DFT results

compound  symmetry  functional  result
FeOBr (iron oxybromide)  Pmmn  r2SCAN+rVV10  unit cell volume 106.6 Å³; number of atoms in the cell 6
TiTaAl6  P4/mmm  EAM (force field)  unit cell volume 134.3 Å³; number of formula units Z 1
sodium lanthanum manganese oxide Na2La2Mn3O10  I4/mmm  PBE+U  unit cell volume (Z = 2) 409.0 Å³
Pt5Zn intermetallic  P4/mmm  PBEsol  cell volume V 88.13 Å³; number of atoms in the cell 6
gallium aluminum selenide GaAlSe3  Cmc2_1  rVV10  conventional cell volume (20 atoms) 476.3 Å³
RaH2SiP4O14  P-1  r2SCAN  unit-cell volume (22 atoms) 263.6 Å³; volume per atom 11.98 Å³
Ta2Ag3W3 intermetallic  R-3m  PET-OMat-S (machine-learned potential)  cell volume (hexagonal axes, 24 atoms) 408.6 Å³
niobium molybdenum oxide Nb2Mo2O11  R-3m  SevenNet-l3i5+D3(BJ) (machine-learned potential)  cell volume V (hexagonal axes) 721.7 Å³; number of formula units Z 3; volume per atom 16.04 Å³